{"formula": "hexagonal B2 Ir3 Tm1", "sg": "P6/mmm, No. 191", "xc": "PBE", "cell volume V [Å³]": 80.46, "number of formula units Z": 1}
{"formula": "monoclinic Ga3 In3 P1 Sb5", "sg": "Cm, No. 8", "xc": "PET-OMAD-S (machine-learned potential)", "cell volume [Å³]": 715.3, "number of formula units Z": 2}